| crystal | space group | theory | C_v(50 K) [J/(mol K)] | C_v(100 K) [J/(mol K)] | C_v(200 K) [J/(mol K)] | C_v(298 K) [J/(mol K)] | C_v(600 K) [J/(mol K)] | C_v(1000 K) [J/(mol K)] |
|---|---|---|---|---|---|---|---|---|
| ScPtAl | Pnma | r2SCAN meta-GGA | 19.2 | 42.6 | 62.7 | 69.0 | 73.2 | 74.4 |